Computed values

At the r2SCAN+U level, AgCr(SeO3)2 (space group Pna2_1) shows a total magnetization per formula unit of 0.00 μ_B.
At the r2SCAN+D4 level, rock-salt CeS (remark: in its own antiferromagnetic order) shows a total magnetization per formula unit of 0.00 μ_B.
According to r²SCAN, Dion–Jacobson RbCa2Ta3O10 has a total magnetization per formula unit of 0.00 μ_B.
According to HSE06, Cr(SO4)F (space group C2/c) has a total magnetization per formula unit of 0.00 μ_B.
At the r²SCAN level, Mg3Ga10As12 (space group P3m1) shows a total magnetization per formula unit of 0.00 μ_B.
At the r²SCAN level, Ni6InAs (space group P4/mmm) shows a total magnetization per formula unit of 0.31 μ_B.
At the r²SCAN level, NiBTe3 (space group R-3) shows a total magnetization per formula unit of 0.00 μ_B.
According to LDA, RuCoNi (space group I4mm) (remark: doubtful) has a total magnetization per formula unit of 0.00 μ_B.
According to r²SCAN, Pr3CdN (space group Pm-3m) (remark: 4f moments left out) has a total magnetization per formula unit of 0.00 μ_B.
According to LDA, SrPtNi4 (space group P-6m2) (remark: another spin order may be lower) has a total magnetization per formula unit of 0.81 μ_B.
According to r2SCAN+rVV10, RbSrBr3 (space group Pm-3m) has a total magnetization per formula unit of 0.00 μ_B.
According to r²SCAN, SrCu2Al3 (space group Cmcm) has a total magnetization per formula unit of 0.00 μ_B.